Calculated properties

* Ti5C4O (space group R-3m, No. 166): DFT-r2SCAN transition temperature Tc calculated with μ* set to 0.10 32 K, transition temperature Tc calculated with μ* set to 0.16 22 K
* Cu5Zn8 (space group I-43m): DFT-r2SCAN transition temperature Tc calculated with μ* set to 0.10 0.00 K, transition temperature Tc calculated with μ* set to 0.16 0.00 K
* Mg2In (space group P-62m): DFT-r2SCAN transition temperature Tc calculated with μ* set to 0.10 0.48 K, transition temperature Tc calculated with μ* set to 0.16 0.00 K
* Laves phase Mg2Cu3Si: DFT-r2SCAN transition temperature Tc calculated with μ* set to 0.10 0.00 K, transition temperature Tc calculated with μ* set to 0.16 0.00 K